Calculated properties

crystal	space group	functional	remark	result
spinel MnCr2S4	-	AM05	-	cell volume V (Z = 8) 963.2 Å³
Ca1 Hf1 Se3	#2	PET-MAD-S 1.6 (machine-learned potential)	-	unit cell volume 269.2 Å³; number of atoms in the cell 10
Cu7Ge	P21/m	r2SCAN meta-GGA	-	unit cell volume (Z = 2) 190.1 Å³
Ca1 Cs1 H3	#221	PBE+D3(BJ)	-	conventional cell volume (5 atoms) 95.86 Å³; volume per atom 19.17 Å³
Ag2 Co5	#139	r2SCAN meta-GGA	doubtful: it relaxed to a cell whose proportions differ from the given one's by over 8%	volume of the unit cell (Z = 2) 179.5 Å³; volume per atom 12.82 Å³
Mo1 Si2 W5	#115	r2SCAN+SOC	-	unit-cell volume 118.3 Å³; number of formula units Z 1; volume per atom 14.79 Å³
Ge1 V1 Zr1	#129	PET-OMAD-S (machine-learned potential)	-	cell volume 98.59 Å³; number of formula units Z 2; volume per atom 16.43 Å³
rock-salt CsH	Fm-3m	PBE0	-	volume of the unit cell 261.8 Å³; number of formula units Z 4; volume per atom 32.72 Å³
hcp Ir	P63/mmc	optB88-vdW	-	volume of the conventional unit cell 29.51 Å³; number of atoms in the cell 2
Cu(HSeO3)2·2H2O	#14	r2SCAN+rVV10	-	cell volume 341.4 Å³; number of formula units Z 2
H1 Si1 Sr1	#166	r2SCAN meta-GGA	-	unit cell volume (hexagonal axes, Z = 6) 358.0 Å³; volume per atom 19.89 Å³
Nb6 Si1 W1	#200	HSE06 hybrid DFT	-	volume of the conventional unit cell 135.9 Å³; number of atoms in the cell 8
Au5 Cu1	#123	DFT (PBEsol)	-	conventional cell volume (6 atoms) 96.42 Å³
Al2 Ge1 O6 Sr1	#14	r2SCAN meta-GGA	-	cell volume V (40 atoms) 461.6 Å³; volume per atom 11.54 Å³
HfCdB	P-3m1	r2SCAN+rVV10	-	unit-cell volume 93.06 Å³; number of formula units Z 2
Fe1 Mn1 Ni3 Pd2 Pt1	#6	HSE06 hybrid DFT	doubtful: the cell isn't fully relaxed	unit cell volume (8 atoms) 111.4 Å³
Br1 Cl1 Sr2 Te1	#12	r2SCAN+rVV10	-	unit cell volume (20 atoms) 759.8 Å³; volume per atom 37.99 Å³
Ag1 Co1 Hf4	#216	r2SCAN meta-GGA	-	unit-cell volume 1845 Å³; number of atoms in the cell 96
Ta6MoPt	I4/mmm	r2SCAN meta-GGA	-	volume of the conventional unit cell 276.0 Å³; number of atoms in the cell 16; volume per atom 17.25 Å³
Hg1 S1	#186	DFT (PBEsol)	-	unit cell volume (Z = 8) 408.5 Å³
As1 Bi1 Y2	#123	HSE03	-	cell volume (Z = 1) 111.8 Å³
As1 Au6 O8 P1	#195	DFT (PBEsol)	-	volume of the unit cell (Z = 1) 224.1 Å³
SO3	P21/c	r2SCAN+rVV10	-	conventional cell volume 203.2 Å³; number of atoms in the cell 16
Ba6Bi2PTe	P21/c	r2SCAN+rVV10	-	volume of the conventional unit cell 904.2 Å³; number of atoms in the cell 20
Al3 N3 P1 Y1	#8	DFT (PBEsol)	-	cell volume (Z = 2) 223.5 Å³
Co1 Mg2	#180	MACE-MPA-0 (machine-learned potential)	-	volume of the unit cell 309.0 Å³; number of atoms in the cell 18; volume per atom 17.17 Å³
Ni1 Y1 Zn4	#63	r2SCAN meta-GGA	-	cell volume V 392.6 Å³; number of formula units Z 4
Sr2Pt2Al3GaSi2	C2	SG4	-	unit cell volume 385.4 Å³; number of formula units Z 2
TaTiMo10	P-1	HSE06 hybrid DFT	-	unit cell volume (12 atoms) 186.9 Å³
Al1 Fe2 Pd8	#12	MACE-MPA-0 (machine-learned potential)	-	cell volume V (22 atoms) 325.2 Å³
Hf1 Te2	#186	PBE+D3(BJ)	-	unit cell volume 174.9 Å³; number of formula units Z 2; volume per atom 29.15 Å³
Ir5 Ru1	#12	DFT-LDA	-	unit-cell volume 166.0 Å³; number of formula units Z 2